First-principles data

r2SCAN meta-GGA predicts that CrV2S4 [C2/m] has a Cr 3d PDOS per atom integrated over occupied states of 4.8, a band center ε_3d − EF of occupied Cr states of -3.26 eV, a V 3d PDOS per atom integrated over occupied states of 3.8, a band center ε_3d − EF of occupied V states of -2.23 eV, a S 3p PDOS per atom integrated over occupied states of 4.7 and a band center ε_3p − EF of occupied S states of -4.24 eV.
PBEsol+DMFT gives Cr2Te2ClI [Pmm2, #25] (on the lattice of Cr2Se2ClI) a largest long-lived d-shell local moment in the paramagnetic state of 3.390 Bohr magnetons and a largest instantaneous d-electron local moment of 3.591 Bohr magnetons.
r²SCAN+rVV10 gives Ag2HgSiSe3S [Cm, #8] a D_calc of 6.11 g/cm3, an energy relative to competing phases of 42 meV per atom and an atomization energy per atom of 3.20 eV/atom.
r2SCAN meta-GGA predicts that Nb2Fe2BiSb [Pm, #6] has an energy above the ground-state hull of 141 meV per atom, an atomization energy per atom of 4.55 eV/atom, a D_calc of 9.73 g/cm3 and a ΔEf with SOC of -0.019 eV/atom.
r²SCAN+rVV10 predicts that W3MoTe4Se4 [P-6m2, #187] has a shortest Mo–Se bond length of 2.55 Å, a shortest W–Se bond length of 2.56 Å and a shortest W–Te bond length of 2.70 Å.
r2SCAN meta-GGA gives Ba2MgS2Br2 [I4/mmm, #139] a formation enthalpy of -2.30 eV/atom.
r²SCAN + SOC gives V12Fe3Ni [Pmmm] a Ni orbital magnetic moment (spin quantization axis along c) of 0.000 Bohr magnetons and a m_orb(Ni) for M ∥ b of 0.002 Bohr magnetons.
r²SCAN+D4 gives ZnSb4(NH3)6S7 [P-1, #2] a formation enthalpy of -0.40 eV/atom.
r2SCAN meta-GGA gives Li3Sc5S8 [R-3m, #166] a D_calc of 2.96 g/cm3, an energy relative to competing phases of -5 meV per atom, an atomization energy per atom of 5.10 eV/atom and a total density of states (TDOS) at EF of 0.25 per eV per atom.
r2SCAN meta-GGA gives Na2Sc2TeS6 [C2/m, #12] a Sc 3d PDOS per atom integrated over occupied states of 1.6, a Te 5s PDOS per atom integrated over occupied states of 1.9, a DOS-weighted average of E − E_VBM over occupied Te 5s states of -10.96 eV, a Te 5p PDOS per atom integrated over occupied states of 2.9, a S 3p PDOS per atom integrated over occupied states of 4.8 and a DOS-weighted average of E − E_VBM over occupied S 3p states of -2.20 eV.
r²SCAN+rVV10 predicts that amorphous Si93La7 oxide (remark: a learned potential made the glass; the cells have voids) has a harmonic heat capacity at 100 K of 0.245 kJ/(kg K), a harmonic heat capacity at 150 K of 0.378 kJ/(kg K), a harmonic heat capacity at 200 K of 0.490 kJ/(kg K), a harmonic heat capacity at 250 K of 0.584 kJ/(kg K), a harmonic heat capacity at 300 K of 0.663 kJ/(kg K) and a harmonic heat capacity at 400 K of 0.784 kJ/(kg K).
r2SCAN meta-GGA gives CeAgPb [P6_3mc, #186] a maximum spin moment within an atomic sphere of 1.08 Bohr magnetons and an energy difference E_non-AM − EAM between the most stable non-altermagnetic and altermagnetic orders of -16 meV per magnetic atom.
r²SCAN+rVV10 predicts that Y4PdTeSe2 [P2/m, #10] has a formation enthalpy of -1.59 eV/atom.
r2SCAN meta-GGA gives RhF4 [Fdd2, #43] (at 600 K) a median speed of heat-carrying phonons along the highest-κ direction of 2.2 km/s and a median lifetime of phonons carrying heat along the best-conducting direction of 5.9 ps.
DFT (PBEsol) predicts that Bi substituting for Sb in Sr3SbBr3 [Pm-3m] (1 in 4) has an energy of substitution of 0.42 eV.
r2SCAN meta-GGA predicts that MoPd4Pt4 [I4/mmm, #139] has a real permittivity ε′ at 633 nm of -18 and an imaginary part of the relative permittivity at 633 nm of 42.
r²SCAN+U gives Sr2ZnNi2(PO4)4 [P1, #1] an atomic volume of 12.1 Å^3/atom.
r2SCAN meta-GGA gives a (010)-oriented CrB-type LaGa surface (outermost layer La, subsurface Ga) a half the trace of the surface stress tensor (tensile positive) of 1.0 N/m.
r²SCAN+rVV10 predicts that C13H10BrF3N2O2 [P-1, #2] has a shortest C–Br bond length of 1.89 Å.
r²SCAN + SOC predicts that Cs6MoP4 [P63mc] has a spin-splitting energy ΔE (VB) of 0.00 meV and a conduction-band spin splitting of 0.00 meV.
r2SCAN meta-GGA gives KBePO4 [Pna21] a C44 of 53.6 GPa, a C55 of 30.4 GPa and a C66 of 49.9 GPa.
r2SCAN meta-GGA predicts that GdCr2Si2 [I4/mmm, #139] has a Si 3p PDOS per atom integrated over occupied states of 3.1 and a band center ε_3p − EF of occupied Si states of -2.95 eV.
Stillinger-Weber (force field) predicts that CdZnS2 [P-4m2] (+1.6% uniaxial strain along [001], other dimensions held) has an energy difference ΔE with respect to the unstrained lattice of 1.787 meV per atom and a σ (uniaxial, tension positive) of 1.575 GPa.
r²SCAN+rVV10 gives orthorhombic Ag2SO4 (001) on a trigonal SrMg2As2 (0001) substrate an ideal work of separation of 1.24 J m-2, a shortest nearest-neighbor distance across the interface of 1.93 Å and an interfacial dipole of 1.62 eV.
DFT (PBEsol) gives CdSbP [R3m, #160] an atomic volume of 22.7 Å^3/atom.
r2SCAN meta-GGA gives Y3InO [C2/c] an electric field gradient (EFG) Vzz at indium nuclei of -1.64 ×10²¹ V/m², a ηQ(In) of 0.80, a magnitude of the In quadrupole coupling constant of 30.6 MHz, a highest nuclear quadrupole resonance frequency of indium of 4.83 MHz, an electric field gradient (EFG) Vzz at oxygen nuclei of 3.65 ×10²¹ V/m² and a ηQ(O) of 0.24.
DFT (PBEsol) predicts that Cd2OSe [Pnma, #62] has a softest optical mode frequency at q = 0 (negative if unstable) of 29.51 cm⁻¹.
r2SCAN meta-GGA gives NiTi3Te6 [R-3, #148] a N(EF) with SOC of 0.42 per eV per atom.
r²SCAN+rVV10 with HSE06 band edges predicts that a Ba antisite on the Mg site (BaMg) in BaMgTe2 [Pnma, #62] (in the growth that favours it most) has a defect formation energy at the valence band maximum (q = 0) of 1.27 eV.
r²SCAN + SOC gives hole carriers in LaY7O12 [I2_12_12_1, #24] a thermopower S with 1e+18 carriers/cm³ at 600 K of 728 μV K⁻¹, a thermopower S with 1e+19 carriers/cm³ at 600 K of 529 μV K⁻¹, a thermopower S with 1e+20 carriers/cm³ at 600 K of 331 μV K⁻¹ and a thermopower S with 1e+21 carriers/cm³ at 600 K of 133 μV K⁻¹.
GW (G0W0 from r²SCAN) predicts that Cs2Li2TiO4 [P-1, #2] has a calculated band gap Eg of 6.51 eV.
HSE06 + SOC predicts that electrons in the conduction band of AgCuIn2Te2Se2 [C2, #5] has a thermopower S with 1e+18 carriers/cm³ at 300 K of -182 μV K⁻¹ and a thermopower S with 1e+19 carriers/cm³ at 300 K of -60 μV K⁻¹.